Computed values

At the hybrid DFT (HSE06) level, Ru$_7$Al$_2$ (space group P$\bar{3}$m1) (in the Fe$_7$Al$_2$ lattice) shows a magnetic moment per atom of 0.29 μB per atom.
At the r²SCAN+rVV10 level, vanadium(110) on a dicalcium germanide (011) substrate (remark: this method failed a lab check: work of separation) shows a W$_{sep}$ of 2.08 J/m².
At the hybrid DFT (HSE06) level, F8 Ge1 K2 Rb1 (space group #10) shows a theoretical E$_g$^dir of 4.56 eV.
According to r²SCAN with HSE06 band edges, B on Si's site in Si5O(PO4)6 (space group R-3) (site 6c at 0 0 0.43) (remark: further charges may be stable) has a free-to-bound emission linewidth at 300 K (electron capture in charge state 0) of 1.08 eV.